First-principles data

compound	space group	system	theory	remark	result
Tb2HfS5	Pnma	-	r²SCAN shifted to the HSE06 gap	4f levels left out	calculated onset–gap separation (E$_{onset}$ − E$_{gap}$) 0.55 eV; direct absorption onset at α = 10 μm⁻¹ 3.25 eV; coefficient of direct absorption for 589 nm light 0.17 per μm; photovoltaic efficiency limit of a 0.5 μm film from direct optical transitions 11.4 %
ZrAu$_{4}$	I4/m	-	r²SCAN	-	450 nm reflectance 52 %; 550 nm reflectance 52 %; 633 nm reflectance 58 %; 650 nm reflectance 59 %
KAg$_{2}$SbS$_{3}$	P$\bar{1}$	-	r²SCAN shifted to the HSE06 gap	-	calculated onset–gap separation (E$_{onset}$ − E$_{gap}$) 0.14 eV; direct absorption onset at α = 10 μm⁻¹ 2.97 eV; coefficient of direct absorption for 589 nm light 0.00 per μm; photovoltaic efficiency limit of a 0.5 μm film from direct optical transitions 8.5 %
V$_{4}$CrRu$_{5}$	P4/mmm	-	r²SCAN + SOC	-	magnetocrystalline anisotropy energy per unit volume 0.64 MJ/m³; E$_{MAE}$ 0.18 meV per magnetic atom; spin magnetisation 0.10 T
LiAu$_{7}$Al$_{2}$(001) slab	I4/mmm	-	r²SCAN	-	specific surface energy 1.0 J m-2
BaZnSiS4	Fdd2	-	r²SCAN+rVV10	-	electron effective mass along b 0.53 m₀; electron effective mass along c 0.84 m₀; m$_{e}$*[100] 1.6 m₀
wadeite (K$_{2}$ZrSi$_{3}$O$_{9}$)	-	P$_\text{Si}$ defect	r²SCAN with HSE06 band edges	further charges may be stable	zero-phonon line for hole capture in charge state 0 5.23 eV; relaxation energy for hole capture in charge state 0 1.25 eV; average phonon energy ⟨ħω⟩ for hole trapping at a defect of charge 0 86 meV; HR factor S, lower limit (h⁺ capture, charge state 0) 14.5; classical activation energy for non-radiative capture of a hole by the defect with charge 0 3.14 eV; free-to-bound emission peak (radiative hole capture, initial q = 0) 3.97 eV
Cd2PtPuO6	C2/m	-	r²SCAN+U	-	Drude plasma frequency 1.24 eV; rms electron group velocity at E$_{F}$ 2.04 ×10⁵ m/s; ρλ 69.1 ×10⁻¹⁶ Ω m²; lowest Drude plasma frequency 0.33 eV; ħω_p (max) 1.55 eV; ρλ along the most favorable axis 41.1 ×10⁻¹⁶ Ω m²
AgCu$_{2}$SbSe$_{4}$(001) slab	I$\bar{4}$2m	top layer half a plane of Cu, then 2 Se	r²SCAN	-	mean tensile surface stress (τ$_{11}$ + τ$_{22}$)/2 0.1 N/m
TiTaNbRh	F-43m	(110) surface, 8.9 Å film	MACE-MPA-0 (machine-learned potential)	-	specific surface energy 2.2 J m-2
Sc$_{2}$Mg$_{6}$Zr	P6/mmm	-	r²SCAN	-	3d orbital population per Sc atom (occupied states) 2.1; barycentre of the filled part of the Sc 3d band referenced to the Fermi energy -0.97 eV; 4d orbital population per Zr atom (occupied states) 3.6; barycentre of the filled part of the Zr 4d band referenced to the Fermi energy -1.20 eV
Sn$_{2}$ZrSiO$_{6}$	R3	-	DD-r²SCANH	-	calculated band-gap energy 3.6 eV
TbMn$_{6}$Ge$_{6}$	P6/mmm	-	r²SCAN	-	bulk modulus B 133 GPa
Ga$_{2}$Te$_{5}$ (digallium pentatelluride)	Cmc2$_{1}$	-	r²SCAN+rVV10	-	stiffness matrix element C$_{44}$ 11.4 GPa; stiffness matrix element C$_{55}$ 7.0 GPa; stiffness matrix element C$_{66}$ 17.9 GPa
Sc$_{4}$O$_{5}$	I4/m	-	r²SCAN	-	cell volume per atom 12 Å3/atom
U$_{3}$Fe$_{2}$C$_{5}$	I4/mmm	-	r²SCAN	-	N(E$_{F}$) including spin-orbit coupling 0.94 per eV per atom
Sc$_{3}$ZnGa$_{3}$	C2/m	-	r²SCAN	-	modulus of elasticity in shear 57.6 GPa; elastic modulus (E) 142 GPa; Poisson's coefficient ν 0.23; density 5.16 g/cm^3; inverse volume compressibility 87.0 GPa; universal anisotropy 0.15
amorphous Ti58Hf37Ge5 oxide	-	-	r²SCAN+rVV10	a learned potential made the glass	harmonic lattice specific heat C$_{V}$ at 100 K 0.162 kJ/(kg K); harmonic lattice specific heat C$_{V}$ at 150 K 0.254 kJ/(kg K); harmonic lattice specific heat C$_{V}$ at 200 K 0.328 kJ/(kg K); harmonic lattice specific heat C$_{V}$ at 250 K 0.383 kJ/(kg K); harmonic lattice specific heat C$_{V}$ at 300 K 0.425 kJ/(kg K); harmonic lattice specific heat C$_{V}$ at 400 K 0.478 kJ/(kg K)
Pd5CdP	P4/mmm	As substituting for P, 1 in 4	HSE06	-	substitutional energy 0.5 eV
Y0.25La0.75B6	Pm-3m	random alloy	r²SCAN	-	cell volume per atom 10 Å3/atom
La$_{2}$ScRhZn$_{2}$	I4/mmm	-	HSE06	-	cell volume per atom 23 Å3/atom
Mg$_{2}$IrSi	P6$_{3}$/mmc	-	r²SCAN	-	V$_{zz}$ at the Mg nucleus -0.26 ×10²¹ V/m²; Mg quadrupolar asymmetry parameter η$_{Q}$ 0.00; absolute value of eQV_zz/h at the magnesium nucleus 1.25 MHz; Mg NQR frequency ν$_{NQR}$ (highest line) 0.376 MHz; V$_{zz}$ at the Si nucleus 7.03 ×10²¹ V/m²; Si quadrupolar asymmetry parameter η$_{Q}$ 0.00
Ag$_{5}$Al$_{7}$	Pm	Au$_\text{Ag}$ defect (site 4 of 5), substitution level 1/10	r²SCAN+SOC	-	substitutional energy -0.7 eV
ZrCoSi$_{3}$	Cmmm	-	r²SCAN	-	450 nm reflectance 46 %; 550 nm reflectance 49 %; 633 nm reflectance 50 %; 650 nm reflectance 49 %
Mn6GaGe	P-6m2	-	r²SCAN	-	V$_{zz}$ at the Ga nucleus -0.63 ×10²¹ V/m²; Ga quadrupolar asymmetry parameter η$_{Q}$ 0.16; absolute value of eQV_zz/h at the gallium nucleus 2.61 MHz; Ga NQR frequency ν$_{NQR}$ (highest line) 1.31 MHz; V$_{zz}$ at the Ge nucleus 1.47 ×10²¹ V/m²; Ge quadrupolar asymmetry parameter η$_{Q}$ 0.38
Ba$_{2}$Y$_{3}$Si$_{2}$O$_{8}$F$_{5}$	Pba2	electrons	r²SCAN + SOC	-	peak thermoelectric power factor per relaxation time at 300 K 3.1 ×10¹⁰ W/(m K² s); peak thermoelectric power factor per relaxation time at 600 K 7.8 ×10¹⁰ W/(m K² s); peak thermoelectric power factor per relaxation time at 900 K 11 ×10¹⁰ W/(m K² s)
C10H13Cl2N3O4	P-1	-	r²SCAN	-	r²SCAN energy gap without spin-orbit interaction 3.51 eV
Sr$_{3}$LaPt$_{8}$	R3m	-	r²SCAN	-	Drude plasma frequency 4.09 eV; rms electron group velocity at E$_{F}$ 3.62 ×10⁵ m/s; ρλ 11.9 ×10⁻¹⁶ Ω m²; lowest Drude plasma frequency 4.04 eV; ħω_p (max) 4.19 eV; ρλ along the most favorable axis 11.3 ×10⁻¹⁶ Ω m²
double perovskite Sr$_{2}$TmSbO$_{6}$(001) slab	-	top layer O, then 2 Sr, from the bulk band edges	r²SCAN	4f levels left out	surface electron affinity (EA) -0.1 eV
RaF$_{2}$(111)/GaAs(111)A stack, coincidence cell 2	-	-	r²SCAN+rVV10 with HSE06 band edges	-	hole barrier from RaF$_{2}$ into GaAs -4.61 eV; electron barrier from GaAs into RaF$_{2}$ 1.89 eV
V$_{5}$Mo$_{4}$Cr	P4/mmm	-	r²SCAN	-	resistivity × MFP, worst axis 10.1 ×10⁻¹⁶ Ω m²; spin polarisation of the current 4 %
Au$_{2}$ZrAl(012) slab	Pmmn	-	r²SCAN	-	specific surface energy 1.2 J m-2